Calculated properties

HSE12s+SOC predicts that the (001) TaNb2Mo3 surface (space group Pmma, no. 51) (slab thickness = 9.6 Å) has a DOS near E_F (about ±0.2 eV) of 0.859 states/eV per atom.
r2SCAN+SOC gives Au3GaSn (space group P21/m, no. 11) a DOS near E_F (about ±0.2 eV) of 0.333 states/eV per atom.
optB88-vdW gives SrZn4Si3 (space group P4/mmm, no. 123) (in the unit cell of CaZn4Si3) a DOS near E_F (about ±0.2 eV) of 0.214 states/eV per atom.
HISS predicts that Y2ZnIn (space group P4/mmm, no. 123) has a DOS near E_F (about ±0.2 eV) of 0.488 states/eV per atom, a Fermi velocity averaged over the Fermi surface of 5.100 10⁵ m/s, a G_H of 41.86 GPa, an E_Hill of 103.2 GPa, an elastic stiffness constant C11 of 94.59 GPa and an elastic stiffness constant C12 of 47.49 GPa.